DFT results

We ran PBEsol on a dilute Be impurity in Al2CuB2 (#127) and found that its heat of solution of beryllium on the copper sublattice is -0.14 eV, its E_sol(Be_Cu) at the solubility limit is -0.01 eV and its relaxation volume of Be on the Cu site is -2.7 Å^3. We ran r2SCAN+rVV10 on ScNi2Te3 (#11) and found that its N(EF) is 0.66 per eV per atom. When Al3ScN4 (#38) (8 GPa) is calculated with HSE06, the calculated minimum vertical band gap is 4.460 eV. When CaBiBF10 (#14) is calculated with r2SCAN, the bulk modulus is 33 GPa. We ran r2SCAN+rVV10 on NaLiMnTe2 (P3m1) and found that its energy separation to the next valence band of the same spin is 0.10 eV. We ran r2SCAN+rVV10 on Ca2LaCBi (#123) and found that its dNN(Ca–C) is 2.52 angstrom, its dNN(La–C) is 2.55 angstrom and its dNN(La–Bi) is 3.57 angstrom. When Ti5Mg4AgO16 (#1) is calculated with r2SCAN, the ΔHf is -2.78 eV per atom. We ran r2SCAN on CuSrAs (#109) and found that its calculated minimum vertical band gap is 0.355 eV. We ran r2SCAN on Na2Al2O7B2 (#9) and found that its energy offset between the first and second valence bands is 0.00 eV. When Zn4PtPd3 (#47) is calculated with r2SCAN, the bandwidth of hyperbolic dispersion is 0.00 eV and the avg. Im ε_inter for λ from 800 to 2500 nm is 18. When SnZnHf4C2 (#187) is calculated with r2SCAN, the plasma energy is 3.79 eV, the rms band velocity at the Fermi level is 5.81 ×10⁵ m/s, the figure of merit ρ0λ is 21.1 ×10⁻¹⁶ Ω m², the smallest intraband plasma frequency is 1.42 eV, the highest plasma frequency ωp in any direction is 4.54 eV and the resistivity–mean free path product along the best axis is 15.2 ×10⁻¹⁶ Ω m². We ran HSE06 on SrNaP (#62) and found that its calculated E_gap is 2.11 eV. When a neutral silicon vacancy (V_Si) in Ca2Si5N8 (#9) (4a position, fractional coordinates 0.36, 0.21, 0.87, silicon-rich environment) is calculated with r2SCAN, the change in net magnetic moment is 0.0 Bohr magnetons. When ScFr3F6 (#87) is calculated with PBEsol, the calculated E_gap is 5.70 eV. When AlSc3O6 (#36) (T/K = 600) is calculated with r2SCAN, the phonon frequency below which 50% of the heat is carried for a grain size of 100 nm is 103 cm-1 and the phonon frequency below which 90% of the heat is carried for a grain size of 100 nm is 384 cm-1. We ran r2SCAN on Al4Fe7Ge6 (#229) and found that its mean atomic volume is 13.4 A^3/atom. When barium pentatitanate (#14) is calculated with r2SCAN, the dNN(Ti–O) is 1.79 angstrom and the dNN(Ba–O) is 2.67 angstrom. We ran r2SCAN on AlZn2PtLa (#44) and found that its mean atoms-in-molecules (AIM) charge on La is 1.59 e, its mean atoms-in-molecules (AIM) charge on Pt is -2.13 e, its mean atoms-in-molecules (AIM) charge on Zn is -0.35 e and its mean atoms-in-molecules (AIM) charge on Al is 1.24 e. When YHfPt6 (P4/mmm) is calculated with PBEsol, the mean density of states in a window of roughly ±0.2 eV centred on EF is 0.468 states/eV per atom, the Hill shear modulus is 101.1 GPa, the Hill-averaged Young's modulus is 263.5 GPa, the elastic stiffness c11 is 324.2 GPa, the elastic stiffness c12 is 169.7 GPa and the elastic stiffness c13 is 175.8 GPa. We ran PBEsol+DMFT on nitrogen replacing oxygen (N_O) (site 2 of 4) in ferric niobate (#12) (1 of 24 replaced) (remark: not the ground state) and found that its largest long-lived d-shell local moment in the paramagnetic state is 4.689 Bohr magnetons and its max. instantaneous d moment is 4.718 Bohr magnetons. When Al5Ag5LaBa (#47) is calculated with r2SCAN, the plasma energy is 4.59 eV, the rms band velocity at the Fermi level is 6.89 ×10⁵ m/s, the figure of merit ρ0λ is 16.9 ×10⁻¹⁶ Ω m², the smallest intraband plasma frequency is 4.35 eV, the highest plasma frequency ωp in any direction is 4.73 eV and the resistivity–mean free path product along the best axis is 15.9 ×10⁻¹⁶ Ω m². When a neutral indium vacancy (V_In) (site 1 of 3) in indium(II) telluride (#12) (In-rich limit, 36-atom supercell) is calculated with MACE-MPA-0+D3(BJ) (machine-learned potential), the formation energy is 1.95 eV. We ran r2SCAN on Sc3Cu2Ga9 (Immm) and found that its mean atomic volume is 16.4 A^3/atom. When tetragonal NbBO4(110)/monoclinic Pb2O3(10-1) is calculated with r2SCAN+rVV10, the work of separation (WoS) is 1.33 J/m^2, the shortest distance across the interface is 1.87 angstrom and the interfacial dipole is 1.31 eV.